Simulation summary

r2SCAN+rVV10 predicts that Ba$_3$GaS$_4$Cl in Pnma has a rms displacement at 298 K (S, a) of 0.120 Å, a rms displacement at 298 K (S, b) of 0.113 Å, a rms displacement at 298 K (S, c) of 0.119 Å, a rms displacement at 298 K (Cl, a) of 0.116 Å, a rms displacement at 298 K (Cl, b) of 0.149 Å and a rms displacement at 298 K (Cl, c) of 0.138 Å.
DFT (r2SCAN) predicts that K3Si(NO3)F6 in P63/mmc has a rms displacement at 298 K (O, c) of 0.165 Å, a rms displacement at 298 K (O, perpendicular to c) of 0.136 Å, a rms displacement at 298 K (F, c) of 0.172 Å and a rms displacement at 298 K (F, perpendicular to c) of 0.159 Å.
DFT (r2SCAN) predicts that LiLa$_2$VO$_6$ in P$\bar{1}$ has a rms displacement at 298 K (Li, a) of 0.112 Å, a rms displacement at 298 K (Li, b) of 0.112 Å, a rms displacement at 298 K (Li, c) of 0.108 Å, a rms displacement at 298 K (La, a) of 0.073 Å, a rms displacement at 298 K (La, b) of 0.073 Å and a rms displacement at 298 K (La, c) of 0.073 Å.
r2SCAN+U predicts that BaFe2(SeO3)4 in P2/c has a rms displacement at 298 K (Ba, a) of 0.101 Å, a rms displacement at 298 K (Ba, b) of 0.123 Å, a rms displacement at 298 K (Ba, c) of 0.111 Å, a rms displacement at 298 K (Fe, a) of 0.099 Å, a rms displacement at 298 K (Fe, b) of 0.079 Å and a rms displacement at 298 K (Fe, c) of 0.098 Å.
r2SCAN+U gives ZnNiFeF6 in P42nm a rms displacement at 298 K (F, c) of 0.091 Å and a rms displacement at 298 K (F, perpendicular to c) of 0.111 Å.
DFT (r2SCAN) predicts that Na$_2$C$_3$O$_2$ in C2/c has a rms displacement at 298 K (O, a) of 0.137 Å, a rms displacement at 298 K (O, b) of 0.122 Å and a rms displacement at 298 K (O, c) of 0.151 Å.
DFT (r2SCAN) gives RbClO$_4$ (rubidium perchlorate) in Pnma a rms displacement at 298 K (Rb, a) of 0.164 Å, a rms displacement at 298 K (Rb, b) of 0.201 Å, a rms displacement at 298 K (Rb, c) of 0.168 Å, a rms displacement at 298 K (Cl, a) of 0.160 Å, a rms displacement at 298 K (Cl, b) of 0.178 Å and a rms displacement at 298 K (Cl, c) of 0.153 Å.
r2SCAN+U predicts that marinite Li$_2$Fe(SO$_4$)$_2$ has a rms displacement at 298 K (S, a) of 0.082 Å, a rms displacement at 298 K (S, b) of 0.081 Å, a rms displacement at 298 K (S, c) of 0.088 Å, a rms displacement at 298 K (O, a) of 0.114 Å, a rms displacement at 298 K (O, b) of 0.105 Å and a rms displacement at 298 K (O, c) of 0.114 Å.
DFT (r2SCAN) gives Cu2MnGeS4 in I-42m a rms displacement at 298 K (S, c) of 0.096 Å and a rms displacement at 298 K (S, perpendicular to c) of 0.097 Å.
DFT (r2SCAN) predicts that La$_2$O in P4/mmm has a rms displacement at 298 K (La, c) of 0.100 Å, a rms displacement at 298 K (La, perpendicular to c) of 0.107 Å, a rms displacement at 298 K (O, c) of 0.104 Å and a rms displacement at 298 K (O, perpendicular to c) of 0.105 Å.
DFT (r2SCAN) predicts that BaFeN$_2$ in Cmce has a rms displacement at 298 K (Ba, a) of 0.100 Å, a rms displacement at 298 K (Ba, b) of 0.097 Å, a rms displacement at 298 K (Ba, c) of 0.092 Å, a rms displacement at 298 K (Fe, a) of 0.078 Å, a rms displacement at 298 K (Fe, b) of 0.084 Å and a rms displacement at 298 K (Fe, c) of 0.076 Å.
DFT (r2SCAN) gives AgSiP in R3m a rms displacement at 298 K (Ag, c) of 0.093 Å, a rms displacement at 298 K (Ag, perpendicular to c) of 0.222 Å, a rms displacement at 298 K (Si, c) of 0.091 Å, a rms displacement at 298 K (Si, perpendicular to c) of 0.091 Å, a rms displacement at 298 K (P, c) of 0.093 Å and a rms displacement at 298 K (P, perpendicular to c) of 0.087 Å.
DFT (r2SCAN) predicts that CoU$_2$S$_5$ in C2/c has a rms displacement at 298 K (Co, a) of 0.106 Å, a rms displacement at 298 K (Co, b) of 0.106 Å, a rms displacement at 298 K (Co, c) of 0.129 Å, a rms displacement at 298 K (U, a) of 0.088 Å, a rms displacement at 298 K (U, b) of 0.093 Å and a rms displacement at 298 K (U, c) of 0.076 Å.
DFT (r2SCAN) predicts that SrNiC$_2$ in Amm2 has a rms displacement at 298 K (Sr, a) of 0.074 Å, a rms displacement at 298 K (Sr, b) of 0.078 Å, a rms displacement at 298 K (Sr, c) of 0.075 Å, a rms displacement at 298 K (Ni, a) of 0.080 Å, a rms displacement at 298 K (Ni, b) of 0.064 Å and a rms displacement at 298 K (Ni, c) of 0.066 Å.
DFT (r2SCAN) gives Li$_3$SbS$_3$ (lithium thioantimonite) in Pna2$_1$ a rms displacement at 298 K (S, a) of 0.130 Å, a rms displacement at 298 K (S, b) of 0.114 Å and a rms displacement at 298 K (S, c) of 0.120 Å.
r2SCAN+rVV10 gives Ba$_4$In$_2$Te$_2$S$_5$ in P4/mbm a rms displacement at 298 K (S, c) of 0.108 Å and a rms displacement at 298 K (S, perpendicular to c) of 0.113 Å.
DFT (r2SCAN) predicts that RbIO$_2$F$_2$ (rubidium difluoroiodate) in Pca2$_1$ has a rms displacement at 298 K (O, a) of 0.185 Å, a rms displacement at 298 K (O, b) of 0.203 Å, a rms displacement at 298 K (O, c) of 0.179 Å, a rms displacement at 298 K (F, a) of 0.203 Å, a rms displacement at 298 K (F, b) of 0.168 Å and a rms displacement at 298 K (F, c) of 0.232 Å.
DFT (r2SCAN) gives Pd$_4$Se in P$\bar{4}$2$_1$c a rms displacement at 298 K (Pd, c) of 0.093 Å, a rms displacement at 298 K (Pd, perpendicular to c) of 0.094 Å, a rms displacement at 298 K (Se, c) of 0.084 Å and a rms displacement at 298 K (Se, perpendicular to c) of 0.084 Å.
DFT (r2SCAN) predicts that Sr$_6$CaHf(BO$_3$)$_6$ in R$\bar{3}$ has a rms displacement at 298 K (B, c) of 0.080 Å, a rms displacement at 298 K (B, perpendicular to c) of 0.082 Å, a rms displacement at 298 K (O, c) of 0.093 Å and a rms displacement at 298 K (O, perpendicular to c) of 0.102 Å.
r2SCAN+rVV10 predicts that Ca(ClO2)2 in Ccce has a rms displacement at 298 K (Ca, a) of 0.087 Å, a rms displacement at 298 K (Ca, b) of 0.116 Å, a rms displacement at 298 K (Ca, c) of 0.090 Å, a rms displacement at 298 K (Cl, a) of 0.098 Å, a rms displacement at 298 K (Cl, b) of 0.104 Å and a rms displacement at 298 K (Cl, c) of 0.108 Å.
r2SCAN+U predicts that olivine-type MgCoSiO$_4$ has a rms displacement at 298 K (Mg, a) of 0.086 Å, a rms displacement at 298 K (Mg, b) of 0.068 Å, a rms displacement at 298 K (Mg, c) of 0.068 Å, a rms displacement at 298 K (Co, a) of 0.068 Å, a rms displacement at 298 K (Co, b) of 0.070 Å and a rms displacement at 298 K (Co, c) of 0.071 Å.
DFT (r2SCAN) predicts that CaRuO$_4$ in Pbcn has a rms displacement at 298 K (O, a) of 0.112 Å, a rms displacement at 298 K (O, b) of 0.110 Å and a rms displacement at 298 K (O, c) of 0.111 Å.
DFT (r2SCAN) gives CaIn$_2$ in P6$_3$/mmc a rms displacement at 298 K (Ca, c) of 0.108 Å, a rms displacement at 298 K (Ca, perpendicular to c) of 0.111 Å, a rms displacement at 298 K (In, c) of 0.108 Å and a rms displacement at 298 K (In, perpendicular to c) of 0.096 Å.
r2SCAN+rVV10 predicts that Ba$_2$SnS$_4$ in P2$_1$/c has a rms displacement at 298 K (Ba, a) of 0.133 Å, a rms displacement at 298 K (Ba, b) of 0.135 Å, a rms displacement at 298 K (Ba, c) of 0.116 Å, a rms displacement at 298 K (Sn, a) of 0.118 Å, a rms displacement at 298 K (Sn, b) of 0.112 Å and a rms displacement at 298 K (Sn, c) of 0.102 Å.
DFT (r2SCAN) predicts that Ca$_2$Mn$_2$O$_2$SeS in Cm has a rms displacement at 298 K (O, a) of 0.096 Å, a rms displacement at 298 K (O, b) of 0.098 Å, a rms displacement at 298 K (O, c) of 0.098 Å, a rms displacement at 298 K (Se, a) of 0.107 Å, a rms displacement at 298 K (Se, b) of 0.093 Å and a rms displacement at 298 K (Se, c) of 0.091 Å.
DFT (r2SCAN) predicts that Sr4N2S in Cmcm has a rms displacement at 298 K (Sr, a) of 0.100 Å, a rms displacement at 298 K (Sr, b) of 0.097 Å, a rms displacement at 298 K (Sr, c) of 0.098 Å, a rms displacement at 298 K (N, a) of 0.116 Å, a rms displacement at 298 K (N, b) of 0.106 Å and a rms displacement at 298 K (N, c) of 0.108 Å.
DFT (r2SCAN) gives CuScS2 in C2/m a rms displacement at 298 K (S, a) of 0.080 Å, a rms displacement at 298 K (S, b) of 0.082 Å and a rms displacement at 298 K (S, c) of 0.084 Å.
r2SCAN+U gives Mn5CrO8 in C2/m a rms displacement at 298 K (Mn, a) of 0.073 Å, a rms displacement at 298 K (Mn, b) of 0.069 Å, a rms displacement at 298 K (Mn, c) of 0.071 Å, a rms displacement at 298 K (Cr, a) of 0.061 Å, a rms displacement at 298 K (Cr, b) of 0.066 Å and a rms displacement at 298 K (Cr, c) of 0.061 Å.
r2SCAN+U predicts that γ-Na₂UF₆ has a rms displacement at 298 K (Na, a) of 0.143 Å, a rms displacement at 298 K (Na, b) of 0.127 Å, a rms displacement at 298 K (Na, c) of 0.114 Å, a rms displacement at 298 K (U, a) of 0.070 Å, a rms displacement at 298 K (U, b) of 0.090 Å and a rms displacement at 298 K (U, c) of 0.084 Å.
DFT (r2SCAN) predicts that YPd$_2$B$_2$C (yttrium palladium borocarbide) in I4/mmm has a rms displacement at 298 K (C, c) of 0.094 Å and a rms displacement at 298 K (C, perpendicular to c) of 0.090 Å.
DFT (r2SCAN) predicts that NaBa3BiO6 in R-3c has a rms displacement at 298 K (Na, c) of 0.090 Å, a rms displacement at 298 K (Na, perpendicular to c) of 0.122 Å, a rms displacement at 298 K (Ba, c) of 0.085 Å, a rms displacement at 298 K (Ba, perpendicular to c) of 0.086 Å, a rms displacement at 298 K (Bi, c) of 0.064 Å and a rms displacement at 298 K (Bi, perpendicular to c) of 0.065 Å.
r2SCAN+U gives MgGaVO₄ in P4₁22 a rms displacement at 298 K (O, c) of 0.067 Å and a rms displacement at 298 K (O, perpendicular to c) of 0.066 Å.